Computed values

At the r²SCAN level, ZnIr2CoSc4 [#166] shows a shear modulus of 58.5 GPa, a modulus of elasticity in tension of 153 GPa, a ν of 0.31, a density of 8.52 g/cm^3, a bulk modulus of elasticity of 131 GPa and a universal anisotropic index of 0.22. According to r²SCAN, ZnNiNb [#194] has an average partial charge on niobium by Bader partitioning of 0.86 e, an average partial charge on nickel by Bader partitioning of -0.62 e and an average partial charge on zinc by Bader partitioning of -0.23 e. At the r²SCAN level, RhPtBaO6 [#149] shows a net spin moment of 0.00 Bohr magnetons per atom. According to r²SCAN, Rh2Mg4Sr [#136] has an intensity reflection coefficient at 450 nm of 57 %, an intensity reflection coefficient at 550 nm of 62 %, an intensity reflection coefficient at 633 nm of 64 % and an intensity reflection coefficient at 650 nm of 64 %. At the r²SCAN level, Ca on Sn's site in rutile SnO2 [P42/mnm] shows a (-1/0) acceptor level above the valence band of 0.08 eV and a (-2/-1) double acceptor level above the valence band of 0.51 eV. According to r2SCAN+rVV10, Cu2Mg2Ba3Sb4 [#164] has a phonon free energy at 50 K of 22 meV/atom, a phonon free energy at 100 K of 15 meV/atom, a phonon free energy at 200 K of -11 meV/atom, a phonon free energy at 298 K of -49 meV/atom, a phonon free energy at 600 K of -208 meV/atom and a phonon free energy at 1000 K of -480 meV/atom. According to r2SCAN+rVV10, AmTl2P2S7 [#12] has an average partial charge on thallium by Bader partitioning of 0.70 e, an average partial charge on americium by Bader partitioning of 1.81 e, an average partial charge on phosphorus by Bader partitioning of 1.54 e and an average partial charge on sulfur by Bader partitioning of -0.90 e. According to r²SCAN, ZnCu7Ca2 [#115] has a density of states at the Fermi level of 0.38 per eV per atom. At the HSE06 + spin-orbit coupling level, holes in RbZnH2Se2O6Br [#13] shows a 300 K Seebeck coefficient when doped to 1e+18 carriers per cubic centimeter of 670 uV/K, a 300 K Seebeck coefficient when doped to 1e+19 carriers per cubic centimeter of 472 uV/K, a 300 K Seebeck coefficient when doped to 1e+20 carriers per cubic centimeter of 277 uV/K and a 300 K Seebeck coefficient when doped to 1e+21 carriers per cubic centimeter of 94 uV/K. According to r²SCAN, Li4Rb2KCsTe4 [#107] (remark: doubtful) has a hole effective mass (harmonic mean over directions) of 0.864 m₀. According to r²SCAN, ZnMoN2 [P63/mmc] has an ωLO,max of 721 cm-1. At the r²SCAN level, MgIr4Zn2Sn [P4/mmm] shows an Ir 5d orbital occupancy per atom of 8.4, an occupied Ir 5d band center relative to the Fermi level of -2.49 eV, a Zn 3d orbital occupancy per atom of 10, an occupied Zn 3d band center relative to the Fermi level of -6.97 eV, a Sn 5s orbital occupancy per atom of 1.3 and an occupied Sn 5s band center relative to the Fermi level of -8.95 eV. According to HSE06+D3(BJ), C2H9N4Te4P [#9] (pressure: 2.5 GPa) has a me* of 1.39 m₀. At the r²SCAN level, Pt6Pd5Sc [#71] shows a formation enthalpy of -0.38 eV/atom. At the r²SCAN level, In2SrGe2 [#164] shows an unscreened Drude plasma energy of 1.58 eV, a lowest of the three principal unscreened plasma energies of 1.12 eV, a first (lowest) plasmon energy of 12.50 eV, a percentage of solar radiation absorbed by an opaque slab of 52 %, a T_vis of a 10 nm film of 18 % and a hyperbolic bandwidth of 0.00 eV. At the r²SCAN level, HgCs2ClBr3 [#71] ((100) plane strained biaxially by -1%) shows a minimum optical phonon frequency ω_min at the Γ point (imaginary modes negative) of 30.03 cm-1, a mean electronic dielectric constant ε∞ of 3.390 and a n_avg (long-wavelength limit, mean over directions) of 1.841.